Calculated properties

| Compound | Symmetry | Case | Method | Result |
|---|---|---|---|---|
| tetragonal Ba3Lu2O6 | I4/mmm, tetragonal | neutral vacant O site, site 4e at 0 0 0.3, O-rich | r2SCAN | unrelaxed formation energy 6.36 eV; change of net moment 0.0 μB |
| orthorhombic Zn2GeAs4 | Pnma, orthorhombic | - | r2SCAN | rms displacement at 298 K (Zn, a) 0.112 Å; rms displacement at 298 K (Zn, b) 0.122 Å; rms displacement at 298 K (Zn, c) 0.104 Å; rms displacement at 298 K (Ge, a) 0.096 Å; rms displacement at 298 K (Ge, b) 0.086 Å; rms displacement at 298 K (Ge, c) 0.091 Å |
| orthorhombic Hf3Co4P4 | Immm, orthorhombic | - | r2SCAN | nearest neighbours (Co–P) 2.21 Å; nearest neighbours (Hf–P) 2.63 Å |
| orthorhombic RbKZnPb | Amm2, orthorhombic | - | r2SCAN | electron density of states mass 0.47 m_e; effective density of conduction states at 300 K 8.1e+18 per cm³; distance to the next conduction band 0.15 eV; hole mass 0.99 m_e; hole density of states mass 1.1 m_e; effective density of valence states at 300 K 3e+19 per cm³ |